First-principles data

At the DFT (PBEsol) level, Ru4CuAl5 [P4/mmm] shows a min. optical phonon freq. at Γ (imag. as negative) of 82.80 cm^-1, an e-ph resistivity at 300 K (I ∥ ab) of 9.686 μΩ cm, a ρ_c (phonon-limited, 300 K) of 22.11 μΩ cm, a dimensionless electron–phonon coupling λ_el-ph of 0.335 and an average distance an electron travels between collisions at 300 K of 8.557 nm.
According to MACE-MPA-0 (machine-learned potential), ZrPtPd2 [P4/mmm] has a min. optical phonon freq. at Γ (imag. as negative) of 124.8 cm^-1.